Task: estimate the r²SCAN result for neutral Nb on the Ta site (NbTa) (site 2 of 2) in trigonal TaNb2CN2 [P3m1] (supercell size: 48 atoms).
Answer: density of states within about 0.4 eV of the Fermi level 0.303 states/eV per atom

Task: estimate the r²SCAN result for cubic Tm6Cu16Al7 [Fm-3m].
Answer: bulk modulus 108 GPa

Task: estimate the r²SCAN result for tetragonal RbBa2Nb3O10 [P4/mmm].
Answer: distance to the next valence band 0.00 eV

Q: What does r2SCAN+D4 give for tetragonal Si3C2S2 [P-4m2]?
A: The computed band gap is 0.12 eV.

Task: estimate the r²SCAN result for orthorhombic Zr2Ru5Si3 [Cmc21].
Answer: plasma frequency 1.76 eV, rms Fermi velocity 1.62 ×10⁵ m/s, resistivity times mean free path 29.4 ×10⁻¹⁶ Ω m², lowest plasma frequency 1.31 eV, highest plasma frequency 2.20 eV and resistivity times mean free path along best axis 20.8 ×10⁻¹⁶ Ω m²

Q: What does r2SCAN with HSE06 band edges give for a S vacancy defect (VS) in sulvanite-type copper tantalum sulfide (remark: further charges may be stable)?
A: The zero phonon line (electron capture at charge +1) is 1.84 eV, the relaxation energy (electron capture at charge +1) is 0.46 eV, the mean phonon energy (electron capture at charge +1) is 10 meV, the lower bound on the Huang Rhys factor (electron capture at charge +1) is 45.9 and the emission peak if radiative (electron capture at charge +1) is 1.38 eV.

Q: What does r2SCAN + SOC give for tetragonal Sc6FeCo [I4/mmm]?
A: The magnetic anisotropy constant is 0.061 MJ/m³, the magnetic anisotropy energy is 0.031 meV per magnetic atom, the magnetic anisotropy field is 0.70 T, the magnetic hardness parameter is 1.26, the bound on the energy product is 10 kJ/m³ and the spin magnetisation is 0.22 T.

Q: What does r2SCAN + SOC give for free carriers (electrons) in hexagonal Na2O2 (disodium peroxide) [P-62m]?
A: The highest power factor over relaxation time (300 K) is 4.5 ×10¹⁰ W/(m K² s), the highest power factor over relaxation time (600 K) is 13 ×10¹⁰ W/(m K² s) and the highest power factor over relaxation time (900 K) is 27 ×10¹⁰ W/(m K² s).

Task: estimate the r2SCAN+rVV10 result for monoclinic Tl2PaBr6 [P21/c].
Answer: rms displacement at 298 K (Tl, a) 0.227 Å, rms displacement at 298 K (Tl, b) 0.221 Å, rms displacement at 298 K (Tl, c) 0.220 Å, rms displacement at 298 K (Pa, a) 0.161 Å, rms displacement at 298 K (Pa, b) 0.169 Å and rms displacement at 298 K (Pa, c) 0.155 Å

Task: estimate the r²SCAN result for tetragonal ScPt7Si2 [I4/mmm].
Answer: shear modulus 81.6 GPa, Young's modulus 218 GPa, Poisson ratio 0.34, density 15.6 g/cm³, hydrostatic bulk modulus 223 GPa and universal anisotropy index 0.51

Q: What does r2SCAN+U give for tetragonal PbCoF4 [I41/a]?
A: The energy of formation is -2.42 eV/atom.

Task: estimate the HSE06 result for monoclinic Cu2Ga2Te3S [C2].
Answer: energy of formation -0.48 eV/atom

Task: estimate the r²SCAN result for cubic MgMnNi4 [F-43m].
Answer: states at the Fermi level per eV per atom of its element (Mn 3d) 0.29 and states at the Fermi level per eV per atom of its element (Ni 3d) 0.82

Q: What does r²SCAN give for ZrPtAl2 [Cmcm]?
A: The interband ε2 (3 eV) is 12 and the interband ε2 (5 eV) is 11.

Q: What does r²SCAN give for orthorhombic LiCaNi2Ge2 [Pmn21]?
A: The bulk modulus is 85 GPa.

Task: estimate the r2SCAN+rVV10 with HSE06 band edges result for S on Cl's site in Ca3AsCl3 [Pm-3m] (remark: further charges may be stable).
Answer: unpaired electrons (charge 0) 1 and unpaired electrons (charge -1) 0.00